compound	symmetry	functional	result
Y2O2(O2)	P21/c	r2SCAN+rVV10	cell volume V (Z = 2) 154.1 Å³
Cs3Pu2Cl8	P-1	r2SCAN+rVV10	cell volume 455.4 Å³; number of formula units Z 1; volume per atom 35.03 Å³
trigonal NiZrWO6	P312	r2SCAN+U	cell volume 104.0 Å³; number of atoms in the cell 9
monoclinic K3GdF6	P21/c	r2SCAN+D3	unit cell volume (Z = 2) 370.6 Å³; volume per atom 18.53 Å³
tetragonal Li2AlBSe4	I-4	PET-MAD-S 1.6 (machine-learned potential)	unit-cell volume 330.1 Å³; number of atoms in the cell 16
tetragonal KBa2BiI2	P4/mmm	r2SCAN+rVV10	unit cell volume (6 atoms) 239.3 Å³
hexagonal MoRuGe	P-6m2	r²SCAN	cell volume (3 atoms) 43.46 Å³
trigonal ScGe2InTe5	P3m1	rev-vdW-DF2	unit cell volume 261.1 Å³; number of atoms in the cell 9; volume per atom 29.01 Å³
V3AlN2	P63/mmc	HSE06	cell volume 125.0 Å³; number of atoms in the cell 12
tetragonal Nb3Mo3C4	P4mm	r²SCAN	unit-cell volume (Z = 1) 123.0 Å³
tetragonal Fe7PtPd6	P4/mmm	MACE-MPA-0 (machine-learned potential)	volume of the conventional unit cell 196.5 Å³; number of atoms in the cell 14
orthorhombic BaAgSO	Pmmm	PBEsol	volume of the unit cell 85.29 Å³; number of formula units Z 1
orthorhombic Ba3P4	Fdd2	r²SCAN	volume of the conventional unit cell (56 atoms) 1702 Å³; volume per atom 30.40 Å³
monoclinic Sr2CaPbTe4	P2/m	r²SCAN	cell volume 286.6 Å³; number of formula units Z 1
tetragonal TiCrN2	P4/mmm	SevenNet-0 (machine-learned potential)	unit-cell volume (Z = 1) 37.34 Å³
RbIn4	I4/mmm	HSE06	volume of the unit cell (10 atoms) 312.6 Å³
monoclinic CaPb2Br6	C2/m	r2SCAN+rVV10	conventional cell volume 598.9 Å³; number of formula units Z 2
tetragonal RaCaCu2O4	P4/mmm	r2SCAN+U	volume of the unit cell (8 atoms) 110.2 Å³
orthorhombic Sc4BiSe3	Cmmm	r²SCAN	conventional cell volume 351.9 Å³; number of atoms in the cell 16
tetragonal HgSnAs2	I-42d	r²SCAN	cell volume V (Z = 4) 456.4 Å³
WNbAl6	P4/mmm	PET-OMat-S (machine-learned potential)	unit-cell volume 124.7 Å³; number of atoms in the cell 8
Ag	-	PBEsol	cell volume V 67.18 Å³; number of atoms in the cell 4
RuCoZn6	Pmm2	MACE-MPA-0 (machine-learned potential)	unit cell volume (Z = 1) 108.3 Å³
Sr2Zn4AlInSi2	C2	vdW-DF-C09	cell volume V 401.4 Å³; number of atoms in the cell 20
monoclinic Ag5Sn2	C2/c	r²SCAN	cell volume 542.1 Å³; number of formula units Z 4
hexagonal GeSb4Te7	-	rev-vdW-DF2	cell volume V 378.8 Å³; number of formula units Z 1
cubic IrAl	P213	PBEsol	volume of the unit cell 111.4 Å³; number of atoms in the cell 8
monoclinic NaH4AsO5	P21/m	SevenNet-0+D3(BJ) (machine-learned potential)	unit cell volume 228.0 Å³; number of atoms in the cell 22
orthorhombic Ti4MoN3	Cmcm	r²SCAN	volume of the conventional unit cell 359.0 Å³; number of formula units Z 4
rhombohedral SrVF6	R-3m	r2SCANh	volume of the conventional unit cell (hexagonal axes, 24 atoms) 301.9 Å³; volume per atom 12.58 Å³
tetragonal ordered Zr0.5Ti0.5S2	P-4m2	PBEsol	unit cell volume (6 atoms) 112.8 Å³
GaN	-	LDA	unit-cell volume (4 atoms) 44.36 Å³